Simulation summary

Sc2Ni7 intermetallic in P6_3/mmc, hexagonal by DFT (r2SCAN) → cell volume (Z = 4) 459.0 Å³
Cd3HgSe3Te in Cm, monoclinic by HSE03 → cell volume (16 atoms) 491.4 Å³
1T-nickel ditelluride by r2SCAN+rVV10 → cell volume (3 atoms) 67.86 Å³
S3Se5Sn3Ta in Pm, monoclinic by rev-vdW-DF2 → cell volume 299.7 Å³, number of formula units Z 1
indium gallium thallium telluride (In2GaTlTe6) in P-6m2, hexagonal by DFT (PBEsol) → cell volume 339.5 Å³, number of atoms in the cell 10
tin zinc oxide (SnZn2O3) in P6_3mc, hexagonal by DFT (PBEsol) → cell volume 166.3 Å³, number of atoms in the cell 12, volume per atom 13.86 Å³
MgZnGa2Al2O8 in Imm2 by MACE-MPA-0 (machine-learned potential) → cell volume (28 atoms) 287.3 Å³
EuMn2Bi2 intermetallic in P-3m1, trigonal by hybrid DFT (HSE06) (remark: not the ground state) → cell volume (Z = 1) 154.9 Å³
Mg2O8Sb2Sr in P-3, trigonal by DFT (PBEsol) → cell volume 224.5 Å³, number of atoms in the cell 13
zinc hafnium oxide (ZnHf2O5) in Cmcm, orthorhombic by DFT (r2SCAN) → cell volume (Z = 4) 427.5 Å³
YNi2B2 in C2/c by r2SCAN+rVV10 → cell volume 238.6 Å³, number of formula units Z 4
YAuOS in P3m1 by DFT (PBEsol) → cell volume 88.93 Å³, number of formula units Z 1
MoReS2Te2 in P-6m2, hexagonal by PBE+D3(BJ) → cell volume 124.7 Å³, number of atoms in the cell 6
Sr2NiIr intermetallic in R3m, rhombohedral by r2SCAN+rVV10 → cell volume (hexagonal axes, Z = 3) 360.0 Å³, volume per atom 30.00 Å³
Zr4AuAlN2 in P-6m2 by r2SCAN+SOC → cell volume 131.4 Å³, number of atoms in the cell 8, volume per atom 16.43 Å³
barium copper bromide (BaCuBr3) in P2_1/c, monoclinic by r2SCAN+rVV10 → cell volume (Z = 4) 589.4 Å³
AlCa2O6Sb in Fm-3m, cubic by DFT (PBE) → cell volume (Z = 4) 462.0 Å³
Ba2AsI2 in C2/m by r2SCAN+rVV10 → cell volume (Z = 4) 850.2 Å³, volume per atom 42.51 Å³
lanthanum yttrium oxide (LaYO3) in P-6m2, hexagonal by MACE-MPA-0 (machine-learned potential) → cell volume (Z = 1) 104.8 Å³
Rh2Zn6Ga intermetallic in C2/m, monoclinic by DFT (r2SCAN) → cell volume 247.3 Å³, number of formula units Z 2
sodium nickel chromium oxide (Na3Ni3CrO8) in R-3m, rhombohedral by PBE+U → cell volume (hexagonal axes) 497.7 Å³, number of atoms in the cell 45
selenium (Se) in C2/m, monoclinic by r2SCAN+rVV10 → cell volume (6 atoms) 152.9 Å³
Cu5O2(AsO4)2 in P-1 by DFT (r2SCAN) → cell volume (17 atoms) 195.8 Å³
CaAgAs in P63mc by DFT (r2SCAN) → cell volume (Z = 2) 133.4 Å³